DFT results

[PBE+D3(BJ)] ordered Bi₂S₁.₅Te₁.₅ [C2/m, #12], ultrathin sheet, 2 layers: conduction band minimum below the vacuum level = 5.0 eV
[LDA] NbV2Si6 [C222], at 6 GPa: electronic DOS in a window of about ±0.2 eV centered on the Fermi energy = 0.483 states/eV per atom
[revPBE+D3(BJ)] GaAlN2 [Pm], C substituting for N (site 6 of 6), 1 in 12 (remark: doubtful: it includes the strain energy of another functional's geometry): ΔE_sub = 3.7 eV
[GLLB-SC] gallium aluminum antimonide GaAl₂Sb₃ [I-4m2, #119]: electron effective mass m* = 0.11 m_0
[r2SCAN+rVV10] tungsten chloride WCl₆ [Im-3m, #229], +1% biaxial strain in the (001) plane, other dimensions held: calculated energy gap = 2.1 eV
[HSE06] TlHS [P2₁/m, #11]: formation enthalpy = -0.3 eV atom⁻¹
[r2SCAN+rVV10] beryllium indium aluminum telluride BeInAlTe₄ [I-4, #82]: volume = 30 Å3/atom
[PBEsol] nickel cobalt silicide NiCoSi₂ [P4/mmm, #123], on the lattice of RuCoSi2: resistivity–mean free path product in the basal plane = 7.871 10⁻¹⁶ Ω m², ρλ figure of merit for c-axis transport = 9.951 10⁻¹⁶ Ω m²
[vdW-DF2] zirconium tantalum silicide ZrTaSi [Ima2, #46]: volume = 19 Å3/atom
[PBEsol] defect chalcopyrite HgGa₂Te₄: volume = 31 Å3/atom
[r2SCAN] Mo₂SbS₂ [P2₁/m, #11]: solar absorptance of a flat surface = 59 %, plasmonic quality factor −ε_1/ε_2 at 633 nm = 0.00, reflectivity at 633 nm = 39 %, light transmittance τ_v of a layer of thickness 10 nm under daylight illumination = 32 %, variation of reflectance R with polarisation at 633 nm = 5 points, principal plasma energy ratio ħω_p,mid/ħω_p,max = 0.48
[r2SCAN] La2IrSi [Cmc21]: density = 8.34 g/cm^3, cohesive energy = 5.72 eV atom⁻¹, D(E_F) = 0.79 per eV per atom
[r2SCAN+U] lithium ruthenium tungsten oxide LiRuWO₆ [P-42₁m, #113]: calculated min. direct gap = 0.42 eV
[r2SCAN+rVV10] lithium calcium lanthanum chloride LiCaLaCl₆ [P3, #143]: formation enthalpy = -2.7 eV atom⁻¹
[PBEsol+DMFT at 600 K, paramagnetic] barium cobalt oxide Ba₂Co₂O₅ [P4/mmm, #123], double counting: following, kelvin: 600: paramagnetic DMFT band gap = 1.5 eV, largest long-lived local moment along one axis in paramagnetic DMFT = 3.6 μB, largest DMFT instantaneous on-site magnetic moment (z component) = 3.67 μB
[PET-MAD, harmonic (on a structure that the potential relaxed and DFT didn't)] potassium lithium hafnium selenide KLiHfSe₃ [Cmcm, #63]: frequency of the softest zone-centre optic mode with a machine-learning interatomic potential (negative when imaginary) = 39 cm^-1, highest zone-centre mode wavenumber from an ML force field neglecting LO/TO splitting = 453 cm^-1, lowest phonon frequency at cell-doubling wavevectors from a machine-learning potential (negative if imaginary) = 21 cm^-1, largest imaginary phonon frequency from a machine-learning potential (given as negative, 0 if none) = 0 cm^-1, MLIP maximum phonon frequency = 457 cm^-1, average phonon frequency from a machine-learning interatomic potential = 170 cm^-1